Computed values

At the DFT (r2SCAN) level, Rb2TeF7 (space group C2/c) shows a VB1–VB2 splitting in the spin channel of the VBM of 2.37 eV.
At the r²SCAN+U+rVV10 level, NiCl2F2 (space group P4/mbm, No. 127) shows a VB1–VB2 splitting in the spin channel of the VBM of 0.52 eV.
At the r²SCAN+rVV10 level, Pu3BiK4S8 (space group R-3m, No. 166) shows a VB1–VB2 splitting in the spin channel of the VBM of 0.00 eV and an energy separation between the spin-up and spin-down valence-band maxima of 1.42 eV.
At the r²SCAN+rVV10 level, K4Np3S8 (space group R-3m) shows a VB1–VB2 splitting in the spin channel of the VBM of 0.02 eV.